Calculated properties

| formula | symmetry | case | theory | lowest zone-center optical phonon frequency (negative if imaginary) [cm^-1] |
|---|---|---|---|---|
| C18H8N4O2 | P21/c | pressurized to 2 GPa | HSE06+D3(BJ) | 35.02 |
| La2PdCu | P4/mmm | - | optB88-vdW | 47.90 |